Simulation summary

PdPtSe4 (C2/m), (100) in-plane biaxial strain of +0.75% | PBEsol+DMFT | γ_el 5.586 mJ/(mol K²)
GaTi3N (Cmcm) | PBEsol+DMFT | γ_el 8.500 mJ/(mol K²)
Ni5Ir (C2/m), +0.8% [001] uniaxial strain | PBEsol+DMFT | γ_el 44.130 mJ/(mol K²)
Ti2WS2Se4 (P3m1) | PBEsol+DMFT | γ_el 2.358 mJ/(mol K²)
Al4Cu5Ni (P3m1) | PBEsol+DMFT | γ_el 14.18 mJ/(mol K²)
PdCoTi2 (P4/mmm) | PBEsol+DMFT | γ_el 15.996 mJ/(mol K²)
(110)-oriented MnWTa2 surface (Fm-3m), 6.6 Å thick | PBEsol+DMFT | γ_el 24.044 mJ/(mol K²)
half-Heusler NiTiSb | PBEsol+DMFT | γ_el 8.523 mJ/(mol K²)
W3MoCr2 (P4/mmm), (110) surface, 8.6 Å film | PBEsol+DMFT | γ_el 16.158 mJ/(mol K²)
FeSi2 (P4/mmm) | PBEsol+DMFT | γ_el 2.541 mJ/(mol K²)
Cr3V (Immm) | PBEsol+DMFT | γ_el 6.104 mJ/(mol K²)
FeYB (P4/nmm), at a pressure of 16 GPa | PBEsol+DMFT | γ_el 8.208 mJ/(mol K²)
Pd4W (I4/mmm) | PBEsol+DMFT | γ_el 7.280 mJ/(mol K²)
NiLiP (P4/nmm) | PBEsol+DMFT | γ_el 5.358 mJ/(mol K²)
BiAl2Ni3 (P-6m2) | PBEsol+DMFT | γ_el 5.700 mJ/(mol K²)
CoTiHfSi2 (I-4m2) | PBEsol+DMFT | γ_el 27.640 mJ/(mol K²)
AgPdY2 (Fm-3m), in the Sc2PdAg lattice | PBEsol+DMFT | γ_el 7.480 mJ/(mol K²)
AuCu4Ni2 (P-1) | PBEsol+DMFT | γ_el 11.781 mJ/(mol K²)
Ni3Sr2Sb4 (P-4m2) | PBEsol+DMFT | γ_el 12.825 mJ/(mol K²)
MoVTi2Se8 (Cm) | PBEsol+DMFT | γ_el 49.18 mJ/(mol K²)
Pt2TiS3Se3 (P3m1), (0001) in-plane biaxial strain of -3% | PBEsol+DMFT | γ_el 1.197 mJ/(mol K²)
Ga3FeMg2 (Cmcm) | PBEsol+DMFT | γ_el 22.980 mJ/(mol K²)
VS3 (P-1), [100], [010] shear strain component = +1.5% | PBEsol+DMFT | γ_el 15.388 mJ/(mol K²)
MoCl4 (C2/m) | PBEsol+DMFT | γ_el 13.940 mJ/(mol K²)
Ru5W, film with its surfaces parallel to the (10-10) planes, ~8 Å thick ({11-20} of the parent hexagonal lattice), outermost Ru replaced by Cu | PBEsol+DMFT | γ_el 15.630 mJ/(mol K²)
Co2AgAl4 (R3m) | PBEsol+DMFT | γ_el 22.988 mJ/(mol K²)
MoSeTe (P-3m1) | PBEsol+DMFT | γ_el 3.336 mJ/(mol K²)
NiFe3Zr2 (R-3m) | PBEsol+DMFT (remark: not the ground state) | γ_el 68.04 mJ/(mol K²)
CuCo3 (Pmmn) | PBEsol+DMFT | γ_el 100.80 mJ/(mol K²)
Rh3In (Pm-3m), on the lattice of Pt3In | PBEsol+DMFT | γ_el 15.180 mJ/(mol K²)
Cu8NiCoPt4 (P2/m) | PBEsol+DMFT | γ_el 129.63 mJ/(mol K²)
Co5NbTi4 (P4/mmm), at a pressure of 12 GPa | PBEsol+DMFT | γ_el 43.21 mJ/(mol K²)